Crystal, Space group, System, Functional, Remark, Result
CaYBiSe4, P2/m, -, r2SCAN+rVV10, without LO-TO splitting, maximum zone-center phonon frequency (no LO-TO splitting) 217 cm⁻¹
NaInS, Cmcm, -, DFT-HSE06, -, E_form -0.84 eV/atom
K2Mg(CO3)2, R-3m, electrons as charge carriers, HSE06 with spin–orbit coupling, -, thermopower at 900 K for a doping level of 1e+18 cm⁻³ -644 μV/K; thermopower at 900 K for a doping level of 1e+19 cm⁻³ -446 μV/K; thermopower at 900 K for a doping level of 1e+20 cm⁻³ -253 μV/K; thermopower at 900 K for a doping level of 1e+21 cm⁻³ -93 μV/K
LaCo2Ga9, P6/mmm, "(10-10) facet, non-spin-polarized", DFT-PBEsol, -, surface formation energy 1.07 J m⁻²
YAgP2Se6, P-31c, -, r2SCAN+rVV10, -, bulk modulus K 26 GPa
TaV2O6, P4_2/mnm, -, DFT-r2SCAN, -, net spin moment 0.33 Bohr magnetons per atom
FrTl2NbS4, I-42m, -, DFT-HSE06, -, computed minimum vertical band gap 3.372 eV
FrCuCl4, C2/c, -, r2SCAN+rVV10, -, net spin moment 0.00 Bohr magnetons per atom